DFT results

DFT (LDA) run on HfMoN2 (space group No. 187) finished: cell volume V (Z = 1) = 41.93 Å³, volume per atom = 10.48 Å³